First-principles data

r2SCAN+D4 gives Se6Br4 in C2/m a cell volume V of 635.4 Å³ and a number of formula units Z of 2.
r2SCAN+rVV10 gives Ba3PdO in C2/c a unit cell volume of 1425 Å³ and a number of formula units Z of 8.
SevenNet-0 (machine-learned potential) gives Cu2InScO4 in P-3m1 a cell volume V of 109.1 Å³ and a number of formula units Z of 1.
MS1 gives ScZrAl4 in F-43m a unit cell volume (Z = 4) of 430.3 Å³ and a volume per atom of 17.93 Å³.
r2SCAN predicts that TiMo4Ga2 in P2/m has a cell volume V of 851.8 Å³ and a number of formula units Z of 8.
HSE06 predicts that Hg2Al in Cmmm has a conventional cell volume (12 atoms) of 269.0 Å³.
r2SCAN+SOC gives TiNb2Mo3 in Cmmm a unit cell volume of 196.3 Å³ and a number of atoms in the cell of 12.
HSE06+D3 predicts that Heusler Ru2MnGa has a volume of the conventional unit cell (16 atoms) of 206.2 Å³ and a volume per atom of 12.89 Å³.